1. MgSb2Te4 in C2/m, #12, 121Sb Mössbauer spectrum: r2SCAN+rVV10 isomer shift against InSb (Sb) -6.81 mm/s, quadrupole coupling (Sb) -1.34 mm/s, field gradient Vzz (Sb) 3.07 ×10²¹ V/m², field gradient's asymmetry (Sb) 0.60